Within HSE06, CdInPS (R3m) is found to have a theoretical direct band gap of 1.58 eV and a theoretical band gap including spin-orbit coupling of 1.54 eV.

Ba4PbAt4(001) surface (C2/m) (10.6 Å slab) was studied in TM, where its surface IP equals 3.25 eV.